{"formula": "Cu2Mo2O7", "sg": "P-1", "xc": "HSE06", "cell volume (22 atoms) [Å³]": 290.4, "volume per atom [Å³]": 13.20}
{"formula": "orthorhombic ordered Hf0.25Zr0.5Ti0.25O2", "sg": "Pmm2, no. 25", "xc": "PET-OMat-S (machine-learned potential)", "cell volume (12 atoms) [Å³]": 133.7, "volume per atom [Å³]": 11.14}
{"formula": "CaCrF6", "sg": "R-3", "xc": "HISS", "remark": "doubtful: it relaxed to a cell whose proportions differ from the given one's by over 8%", "cell volume (hexagonal axes) [Å³]": 397.8, "number of formula units Z": 3}
{"formula": "rhombohedral Li2Ba3C6S4", "sg": "R-3m, no. 166", "xc": "r2SCAN+rVV10", "cell volume (hexagonal axes) [Å³]": 896.0, "number of formula units Z": 3}
{"formula": "hexagonal antiperovskite Ba3NBi", "xc": "GGA-PBE", "cell volume (10 atoms) [Å³]": 355.1}
{"formula": "orthorhombic WMoRu5Ir", "sg": "Amm2, no. 38", "xc": "SevenNet-0 (machine-learned potential)", "cell volume (16 atoms) [Å³]": 231.0, "volume per atom [Å³]": 14.44}
{"formula": "monoclinic Ag16Hg8MnSn7Se32", "sg": "Cm, no. 8", "xc": "r2SCAN+rVV10", "cell volume [Å³]": 3502, "number of formula units Z": 2}
{"formula": "orthorhombic Ta2O5", "sg": "Cmmm, no. 65", "xc": "SevenNet-0 (machine-learned potential)", "cell volume [Å³]": 198.0, "number of atoms in the cell": 14}
{"formula": "Zr3N4", "sg": "Fd-3m", "xc": "rSCAN", "cell volume [Å³]": 761.1, "number of formula units Z": 8, "volume per atom [Å³]": 13.59}
{"formula": "SnPtS4", "sg": "P-4m2", "xc": "MACE-MPA-0 (machine-learned potential)", "cell volume [Å³]": 538.3, "number of atoms in the cell": 24}
{"formula": "rhombohedral TlPd2Se3", "sg": "R-3m, no. 166", "xc": "r2SCAN+rVV10", "cell volume (hexagonal axes, 36 atoms) [Å³]": 839.2, "volume per atom [Å³]": 23.31}
{"formula": "LuIrO4", "sg": "P21/c", "xc": "r²SCAN", "cell volume (24 atoms) [Å³]": 280.1}
{"formula": "ilmenite MgSnO3", "xc": "rigid-ion Morse (force field)", "cell volume (hexagonal axes) [Å³]": 343.6, "number of formula units Z": 6}
{"formula": "orthorhombic Mg3ZnCd", "sg": "Imm2, no. 44", "xc": "r²SCAN", "cell volume [Å³]": 207.9, "number of formula units Z": 2, "volume per atom [Å³]": 20.79}
{"formula": "triclinic Cu3Mg2O6", "sg": "P1, no. 1", "xc": "r²SCAN", "cell volume [Å³]": 118.2, "number of atoms in the cell": 11}
{"formula": "tetragonal ErLa2O4Cl", "sg": "P4/mmm, no. 123", "xc": "HSE06", "remark": "not the ground state", "cell volume (8 atoms) [Å³]": 146.4}
{"formula": "Pb6S3Se2Te", "sg": "P3m1", "xc": "GGA-PBEsol", "cell volume [Å³]": 411.6, "number of formula units Z": 1}
{"formula": "BeO", "sg": "Fm-3m", "xc": "r2SCAN0", "cell volume [Å³]": 46.69, "number of atoms in the cell": 8}
{"formula": "monoclinic Y2Ge2O7", "sg": "P2_1/m, no. 11", "xc": "MACE-MPA-0 (machine-learned potential)", "cell volume [Å³]": 313.9, "number of formula units Z": 2}
{"formula": "cubic HgO", "sg": "F-43m, no. 216", "xc": "MS-PBEl", "cell volume [Å³]": 147.4, "number of formula units Z": 4, "volume per atom [Å³]": 18.42}
{"formula": "rhombohedral InGaNAs", "sg": "R3m, no. 160", "xc": "GGA-PBEsol", "cell volume (hexagonal axes, Z = 3) [Å³]": 225.6, "volume per atom [Å³]": 18.80}
{"formula": "orthorhombic Y2ScInN4", "sg": "Cmmm, no. 65", "xc": "rVV10", "cell volume [Å³]": 221.5, "number of formula units Z": 2, "volume per atom [Å³]": 13.84}
{"formula": "rhombohedral Li8SF6", "sg": "R-3, no. 148", "xc": "PET-MAD-S 1.6 (machine-learned potential)", "cell volume (hexagonal axes, 45 atoms) [Å³]": 471.7, "volume per atom [Å³]": 10.48}
{"formula": "hexagonal BaTi3Bi5", "sg": "P6/mmm, no. 191", "xc": "r²SCAN", "cell volume [Å³]": 262.3, "number of atoms in the cell": 9, "volume per atom [Å³]": 29.14}
{"formula": "RbKMg2BiSb", "sg": "Aem2", "xc": "HSE06", "cell volume [Å³]": 1636, "number of atoms in the cell": 48}
{"formula": "O3-LiFeO2", "xc": "r²SCAN", "cell volume (hexagonal axes) [Å³]": 108.6, "number of formula units Z": 3}
{"formula": "SrCaAu2Zn2", "sg": "P-3m1", "xc": "LDA", "cell volume [Å³]": 130.4, "number of atoms in the cell": 6}
{"formula": "CuAu-ordered AlGaN2", "sg": "P-4m2", "xc": "GGA-PBEsol", "cell volume [Å³]": 43.68, "number of formula units Z": 1}
{"formula": "orthorhombic MnUTe3", "sg": "Cmcm, no. 63", "xc": "r2SCAN+rVV10", "cell volume (Z = 4) [Å³]": 563.2}
{"formula": "EuPdGe3", "sg": "I4mm", "xc": "r²SCAN", "cell volume (Z = 2) [Å³]": 201.0}
{"formula": "trigonal Si2Te3", "sg": "P-31m, no. 162", "xc": "rVV10", "cell volume [Å³]": 292.1, "number of formula units Z": 2, "volume per atom [Å³]": 29.21}
{"formula": "monoclinic Y2Fe17C2", "sg": "C2/m, no. 12", "xc": "r²SCAN", "cell volume (42 atoms) [Å³]": 539.7, "volume per atom [Å³]": 12.85}